HfZr2N [Cmc21, orthorhombic]; DFT-r2SCAN; N(EF) including spin-orbit coupling: 0.60 per eV per atom; E_coh (SOC): 6.53 eV atom⁻¹
Rh3In2Sn [P-3m1, trigonal]; DFT-r2SCAN; wavelength of the dip in reflectivity: 720 nm; R at the reflectance dip: 42 %